Computed values

With HSE06+D3, we obtain for BiAsS3 [No. 160] a calculated band gap Eg of 1.34 eV. With DFT (r2SCAN), we obtain for La2IrZnIn [No. 11] a magnitude of e²qQ/h at the In site of 107 MHz and a highest zero-field quadrupole resonance frequency of the In nuclei of 17.9 MHz. With DFT (r2SCAN), we obtain for arsenic-site antimony (site 1 of 3) in Mo4As3P [No. 6] (1 of 12 replaced) a lattice parameter along the a axis of 5.978 Å, a b of 3.365 Å, a c-axis length of 6.387 Å, a mean dopant-site bond length (CN = 8) of 2.756 Å and a ΔV_atom/V_atom of 1.424 %. Calculations on Pt3Cu2 [No. 166] (pressurized to 10 GPa) with HISS yield a density of states N(E) averaged over approximately EF ± 0.2 eV of 0.414 states/eV per atom. Calculations on Ba6BiSb2P [No. 14] with r2SCAN+rVV10 yield a ⟨q_Bader⟩(Ba) of 1.27 e, a ⟨q_Bader⟩(Bi) of -1.83 e, a ⟨q_Bader⟩(Sb) of -1.92 e and a ⟨q_Bader⟩(P) of -1.94 e. With r2SCAN+rVV10, we obtain for Im-3m Ta(100) on P21/c TaON(11-1) a shortest interatomic distance across the interface of 2.07 Å and an interfacial dipole of -0.456 eV. Calculations on the (110) surface of ScZr2 [Cmcm] (ending in ScZr over 2 Zr) with DFT (r2SCAN) yield a work function Φ of 3.14 eV. Calculations on Sr2IrAu3Sn4 [P-4m2] with DFT (r2SCAN) yield an average Bader volume per Sr atom of 19.9 Å^3, an average Bader volume per Ir atom of 27.1 Å^3, an average Bader volume per Au atom of 28.0 Å^3 and an average Bader volume per Sn atom of 23.4 Å^3. Calculations on Cs2ScI5 [No. 123] ([001] axis strained uniaxially by -0.75%) with hybrid DFT (HSE06) (remark: doubtful) yield a hole effective mass mh* harmonically averaged over directions of 0.931 m0. With DFT (r2SCAN), we obtain for Sc2Ni3Zn2 [No. 166] a formation energy per atom of -0.37 eV/atom. With r2SCAN with spin–orbit coupling, we obtain for CaMnPH [No. 129] a magnetocrystalline anisotropy coefficient of 0.35 MJ/m³ and a MAE of 0.14 meV per magnetic atom. With r2SCAN with spin–orbit coupling, we obtain for holes in Sr2MgAsP [Cmc21] an absolute Seebeck coefficient S(T = 600 K) at doping level N = 1e+18 cm⁻³ of 586 uV/K, an absolute Seebeck coefficient S(T = 600 K) at doping level N = 1e+19 cm⁻³ of 389 uV/K, an absolute Seebeck coefficient S(T = 600 K) at doping level N = 1e+20 cm⁻³ of 207 uV/K and an absolute Seebeck coefficient S(T = 600 K) at doping level N = 1e+21 cm⁻³ of 84 uV/K. With DFT-PBEsol, we obtain for InAl3AsSb3 [No. 160] a mean atomic volume of 28.8 A^3/atom. With r2SCAN+rVV10, we obtain for the (001) surface of K2RuCl6 [C2/m] (ending in KCl2 over Cl) an E_surf of 0.18 J/m^2. With DFT (r2SCAN), we obtain for La2Pt3Ga2 [Cmcm] a volume-specific absorption cross-section σ_abs/V of a small sphere in H₂O (400–700 nm) of 14 μm²/μm³ and a volume-specific absorption cross-section σ_abs/V of a small sphere in H₂O (700–1350 nm) of 6.6 μm²/μm³. Calculations on CoV3S6 [No. 182] with DFT (r2SCAN) yield a normalized volume derivative of the magnetic moment, (V/M)(dM/dV) of 5.79 and a bulk modulus (K) of 66.9 GPa. With r2SCAN+rVV10, we obtain for a (201)-oriented surface of irarsite (IrAsS) [No. 198] an E_surf of 2.13 J/m^2. With DFT (r2SCAN), we obtain for a gamma′-Fe3NiN(111) slab an E_surf of 1.99 J/m^2. With DFT (r2SCAN), we obtain for MoSCl [F-43m] a bulk modulus B0 of 65 GPa. Calculations on SrMoNiP2 [No. 119] with DFT (r2SCAN) yield a Vzz at the P nucleus of 4.01 ×10²¹ V/m² and an EFG asymmetry parameter η at the P site of 0.49. With DFT (r2SCAN), we obtain for Ca4SiSb [P4/mmm] a bulk modulus B0 of 39 GPa. Calculations on C8H3B2Br4MnO3 [No. 2] with r2SCAN+rVV10 yield an average Bader volume per Mn atom of 9.1 Å^3, an average Bader volume per H atom of 6.2 Å^3, an average Bader volume per B atom of 4.0 Å^3, an average Bader volume per C atom of 10.8 Å^3, an average Bader volume per O atom of 20.4 Å^3 and an average Bader volume per Br atom of 38.8 Å^3. Calculations on ZrS2 [P63mc] with r2SCAN+rVV10 and r2SCAN yield a max. thickness-shear k² of 0.2 %, a highest e31,f under substrate clamping of 0.08 C/m2 and a highest piezoelectric harvester figure of merit of 0.05 GPa. Calculations on MgV2O4 [I41/a] with r2SCAN+U yield a mean onsite force constant of the magnesium atoms of 197 N/m, a mean onsite force constant of the vanadium atoms of 309 N/m and a mean onsite force constant of the oxygen atoms of 220 N/m. Calculations on Y2PdPt9 [P4/mmm] with DFT (r2SCAN) yield a Fermi-level density of states g(EF) in the presence of SOC of 0.98 per eV per atom. Calculations on Al2B4As3P3 [No. 8] with PET-OMat-S (machine-learned potential) yield an aggregate compressional wave velocity VP of 7.294 km s⁻¹, an aggregate shear-wave velocity VS of 4.316 km s⁻¹ and a Debye temperature from elastic wave velocities of 569.1 K. Calculations on a CrB2(10-10) slab [No. 194] (terminated by B (out of Cr2B3) over a half layer of B, Cr2B2 (out of Cr2B3) and Cr2B3) with DFT (r2SCAN) yield a magnetic moment within the atomic spheres of the uppermost Cr atoms of 0.79 μ_B. With DFT (r2SCAN), we obtain for Mn2CuAl3 [No. 123] a wavelength of the dip in reflectivity of 500 nm and a reflectance at the dip of 51 %. With r2SCAN+U, we obtain for Mn3Fe2Sb(PO4)6 [No. 1] a bulk-to-shear modulus ratio of 3.02, a compressional wave velocity of 7.05 km s⁻¹, a transverse speed of sound of 3.38 km s⁻¹, an average speed of sound of 3.80 km s⁻¹, a Debye characteristic temperature of 490 K and a κph,min of 1.4 W/(m·K). Calculations on diffusion of interstitial chlorine in rock-salt MgO (+1 charge state) with DFT (r2SCAN) (remark: this method missed its lab check) yield an energy barrier for migration in three dimensions of 2.10 eV. With r2SCAN with HSE06 band edges, we obtain for oxygen-site chlorine in Sr4Nb2O9 [No. 176] (Wyckoff position 12i (0.08, 0.35, 0.6), at the chemical potential limit that most favours the defect) a charge-state +1 formation energy (EF at the VB maximum) of -2.29 eV, a charge-state 0 formation energy (EF at the VB maximum) of 1.62 eV and a charge-state -1 formation energy (EF at the VB maximum) of 5.92 eV. With r2SCAN+U, we obtain for BiMnSbO6 [No. 102] an occupation n_6s per Bi atom of 1.2, a normalized first moment of the occupied Bi 6s projected density of states about EF of -9.99 eV, an occupation n_6p per Bi atom of 1.1, a normalized first moment of the occupied Bi 6p projected density of states about EF of -5.68 eV, an occupation n_3d per Mn atom of 5.0 and a normalized first moment of the occupied Mn 3d projected density of states about EF of -3.48 eV.